Computed values

Fe₄CaBaO₇ [Cc]; r2SCAN+U; minimum iron–oxygen bond distance d_min: 1.86 angstrom; minimum barium–oxygen bond distance d_min: 2.70 angstrom
Pm-3n Nb3Sn(100) on Fm-3m CdO(100); r2SCAN+rVV10; shortest nearest-neighbour distance across the interface: 1.88 angstrom; interfacial dipole shift: -0.25 eV
Zn₆Nd₂Ge₃ [P-62m]; r2SCAN with spin–orbit coupling (remark: The undoped crystal's own electrons and holes change the coefficient by 10 μV/K or more up to 10²⁰ per cm³ at 300 K, up to 10²¹ at 600 K and up to 10²¹ at 900 K, and the second set's often at heavier doping and lower temperature too. Those values, of which some even have their sign reversed, hang on the overlap, and on giving electrons and holes the same relaxation time. r2SCAN can close a real gap); undoped electrical conductivity over relaxation time along the a axis at 300 K: 56 ×10¹⁸ per Ω m s; undoped electrical conductivity over relaxation time along the a axis at 600 K: 59 ×10¹⁸ per Ω m s; undoped electrical conductivity over relaxation time along the a axis at 900 K: 64 ×10¹⁸ per Ω m s; σc/τ (undoped, 300 K): 90 ×10¹⁸ per Ω m s; σc/τ (undoped, 600 K): 96 ×10¹⁸ per Ω m s; σc/τ (undoped, 900 K): 100 ×10¹⁸ per Ω m s
WSn₃O₆ [C2/c]; r2SCAN+rVV10; bulk modulus B: 34 GPa
Br-sodalite Al₃Na₄Si₃O₁₂Br; r2SCAN; enthalpy of formation: -2.9 eV/atom
GaMnSi [I4/mmm]; r2SCAN; size of the Ga NMR quadrupolar coupling CQ: 16.5 MHz; max. NQR freq. (Ga): 8.24 MHz; Vzz at the Si nucleus: -0.66 ×10²¹ V/m²; Si quadrupolar asymmetry parameter ηQ: 0.00
Ti2MoS4 [C2/m]; r2SCAN; Vzz at the Ti nucleus: -2.42 ×10²¹ V/m²; Ti quadrupolar asymmetry parameter ηQ: 0.01; size of the Ti NMR quadrupolar coupling CQ: 14.5 MHz; max. NQR freq. (Ti): 3.10 MHz; Vzz at the Mo nucleus: 7.37 ×10²¹ V/m²; Mo quadrupolar asymmetry parameter ηQ: 0.64
SrPd4Ga2 [P42/mnm]; r2SCAN; mean imaginary part of the interband dielectric function from 800 to 2500 nm: 33
Mo₂LiNa₃O₆ [P-1]; HSE06; largest absolute integrated magnetization in any Mo atomic sphere: 1.03 μ_B
AuSrP [P-6m2]; HSE06; density of states within about 0.4 eV of the Fermi energy: 0.160 states/eV per atom
BiAlCa₂O₆ [Fm-3m]; HSE06; atomic volume: 12 Å³ per atom
FeMnLiF₆ [P321]; r2SCAN+U; atomic volume: 12 Å³ per atom
SmK₃As₂S₈ (11-1) surface [C2/c], top layer K, then a half layer of K and 3 S, from the bulk band edges; r2SCAN+rVV10 (remark: 4f levels left out); surface electron affinity χ: 2.5 eV
C₈H₈Br₂O₂ [P2₁/c]; r2SCAN+rVV10; Vzz at the O nucleus: 17.5 ×10²¹ V/m²; O quadrupolar asymmetry parameter ηQ: 0.73; size of the O NMR quadrupolar coupling CQ: 10.8 MHz; max. NQR freq. (O): 2.99 MHz; Vzz at the Br nucleus: 75.8 ×10²¹ V/m²; Br quadrupolar asymmetry parameter ηQ: 0.14
Y₈CP₃S₃ [R-3m]; r2SCAN; enthalpy of formation: -1.8 eV/atom
RuMgLa₂O₆ [R-3], 300 K; r2SCAN; cubic anharmonicity of the forces at classical thermal amplitudes as a percentage of the harmonic term: 14; four-phonon percentage of the total scattering rate of heat-carrying phonons: 18; Wigner coherence term as a percentage of total κL: 15
Ga₁₀PdLa₂ (001) surface [I4/mmm], top layer La, then Ga; r2SCAN; WF: 2.6 eV
Lu₂NS [P6₃/mmc]; r2SCAN; product of resistivity and electron mean free path along the least favourable axis: 59.1 ×10⁻¹⁶ Ω m²
Ga₄ZnAs₄S [R3m], Si_Ga, on the 3a site, fractional coordinates 0, 0, 0.6; HSE06; (1+/0) charge transition level above the VBM: 1.42 eV; (1+/0) charge transition level below the CBM: 0.00 eV
GeHfN₂O [Cm]; PBEsol; atomic volume: 17 Å³ per atom
Bi₂Pd₈Sc [Immm]; r2SCAN; lightness (L*): 80; CIELAB red-green coordinate a*: 0.00; b*: 4; CIELAB chroma C*: 4
Sn₂Mg₃O₇ [Cmc2₁], free holes; HSE06 with spin–orbit coupling (remark: The holes are so heavy that they may hop rather than move in bands, which the calculation assumes); thermoelectric power (TEP) at 600 K with doping of 1e+18 per cubic centimetre: 854 μV K⁻¹; thermoelectric power (TEP) at 600 K with doping of 1e+19 per cubic centimetre: 656 μV K⁻¹; thermoelectric power (TEP) at 600 K with doping of 1e+20 per cubic centimetre: 458 μV K⁻¹; thermoelectric power (TEP) at 600 K with doping of 1e+21 per cubic centimetre: 259 μV K⁻¹
HgAg₂SiSe₂S₂ [Fmm2], free holes; HSE06 with spin–orbit coupling; thermoelectric power (TEP) at 600 K with doping of 1e+18 per cubic centimetre: 631 μV K⁻¹; thermoelectric power (TEP) at 600 K with doping of 1e+19 per cubic centimetre: 433 μV K⁻¹; thermoelectric power (TEP) at 600 K with doping of 1e+20 per cubic centimetre: 242 μV K⁻¹; thermoelectric power (TEP) at 600 K with doping of 1e+21 per cubic centimetre: 93 μV K⁻¹
CoCeSi [P4/nmm]; CHGNet 0.3.0 (machine-learned potential); atomic volume: 18 Å³ per atom
InRhNiZr [F-43m]; r2SCAN; density of states at the Fermi energy: 0.38 per eV per atom
AlSnF5 [Immm]; r2SCAN; Vzz at the Al nucleus: -1.89 ×10²¹ V/m²; Al quadrupolar asymmetry parameter ηQ: 0.78; size of the Al NMR quadrupolar coupling CQ: 6.71 MHz; max. NQR freq. (Al): 1.84 MHz; Vzz at the Sn nucleus: -5.11 ×10²¹ V/m²; Sn quadrupolar asymmetry parameter ηQ: 0.71
Ga₂CuBa₈ [C2/m]; r2SCAN; 4p-projected electron count per Ga site in the occupied bands: 3.5; barycentre of the filled part of the Ga 4p band referenced to the Fermi energy: -0.78 eV
ZnBeTe₂ [Pmc2₁]; r2SCAN+D3(BJ)-ATM; hole eff. mass (directional harmonic avg.): 0.355 m_0
ZnBeGe₂As₄ [I-4], Al_Zn, growth conditions most conducive to defect formation; r2SCAN with HSE06 band edges; ΔHf (EF = E_VBM + Eg/2): 0.45 eV
CaAs [P-62m], free holes; r2SCAN with spin–orbit coupling (remark: The undoped crystal's own electrons and holes change the coefficient by 10 μV/K or more up to 10¹⁹ per cm³ at 300 K, up to 10²⁰ at 600 K and up to 10²⁰ at 900 K, and the second set's often at heavier doping and lower temperature too. Those values, of which some even have their sign reversed, hang on the gap, and on giving electrons and holes the same relaxation time. r2SCAN can close a real gap. HSE06 gives these bands a gap of 0.27 eV); thermoelectric power (TEP) at 300 K with doping of 1e+18 per cubic centimetre: -129 μV K⁻¹; thermoelectric power (TEP) at 300 K with doping of 1e+19 per cubic centimetre: -45 μV K⁻¹; thermoelectric power (TEP) at 300 K with doping of 1e+20 per cubic centimetre: 75 μV K⁻¹; thermoelectric power (TEP) at 300 K with doping of 1e+21 per cubic centimetre: 30 μV K⁻¹
V(BF4)2 [C2/m]; r2SCAN+U+rVV10; rms displacement u_rms of F along [100] at T = 298 K: 0.141 angstrom; √⟨u_b²⟩ of F at 298 K: 0.171 angstrom; rms vibrational amplitude of fluorine in the c direction at 298 K: 0.141 angstrom
HfGaCsCl₆ [P-31c]; r2SCAN+rVV10 shifted to the HSE06 gap; RI at 589 nm (polarization ⊥ c): 1.85; n (E ∥ c, λ = 589 nm): 1.75